| compound | space group | system | functional | result |
|---|---|---|---|---|
| V2Ta2Mo3 | C2/m | on the lattice of V2W2Mo3 | LAK | DOS near EF (about ±0.2 eV) 0.751 states/eV per atom |
| tetragonal Ga₂Pd₉Y | P4/mmm, tetragonal | - | DFT (r2SCAN) | orbital-resolved DOS at EF for Y 4d (eV⁻¹ per Y atom) 0.36; orbital-resolved DOS at EF for Pd 4d (eV⁻¹ per Pd atom) 0.64; orbital-resolved DOS at EF for Ga 4s (eV⁻¹ per Ga atom) 0.18; orbital-resolved DOS at EF for Ga 4p (eV⁻¹ per Ga atom) 0.19 |
| tetragonal IrRu₂W | P4/mmm, tetragonal | - | DFT-PBEsol | ΔHf -0.2 eV per atom |
| trigonal AsO₆SrTa | P312, trigonal | - | DFT (r2SCAN) | effective e33 along the optimum direction 0.22 C/m²; max. longitudinal piezo coefficient d 2.6 pC/N; maximum shear piezoelectric charge constant 7.1 pC/N; hydrostatic charge coefficient dh (absolute value) 0.0 pC/N; max. longitudinal piezo voltage constant g 19.4 mV m/N; square of the maximum thickness-mode electromechanical coupling factor 0.1 % |
| orthorhombic lithium copper vanadate (LiCuVO₄) | Imma, orthorhombic | neutral v(O) center, site 8h at 0 0.01 0.73, O-rich | DFT (r2SCAN) | E_form 3.5 eV |
| cubic CuFeHfZr | F-43m, cubic | - | DFT (r2SCAN) | plasma frequency ωp 4.20 eV; rms Fermi velocity ⟨v_F²⟩^(1/2) 3.99 ×10⁵ m/s; λ × ρ0 12.0 ×10⁻¹⁶ Ω m²; charge-current spin polarization Pj 35 % |
| orthorhombic BO₅V₃ | P2₁2₁2, orthorhombic | - | r2SCAN+U | density of states effective mass for electrons 3.0 m_e; CB effective density of states at 300 K 1.3e+20 per cm³; energy separation to the next conduction band of the same spin 0.00 eV; density of states effective mass of holes 26 m_e; effective density of states in the valence band at 300 K 3.3e+21 per cm³; separation of the two highest valence bands in the VBM spin channel 0.00 eV |
| monoclinic Br₂ClI | C2/m, monoclinic | - | HSE06+D3 | V/N 37 Å^3/atom |
| rhombohedral Ga₈Pt₆Zn | R-3, rhombohedral | - | DFT (r2SCAN) | wavelength of the dip in R(λ) 670 nm; reflectance at the dip 43 % |
| GaSbTe2 | R-3m | - | hybrid DFT (HSE06) | calculated E_gap 0.0 eV |
| LaTeF | P63/mmc | - | DFT (r2SCAN) | average electron effective mass 0.38 m_e |
| tetragonal AgCo₂Ni₃ | P4/mmm, tetragonal | - | MACE-MPA-0 (machine-learned potential) | V/N 12 Å^3/atom |